DFT results

According to HSE06, CrP2 [P-6m2] has a cell volume V (Z = 1) of 41.42 Å³.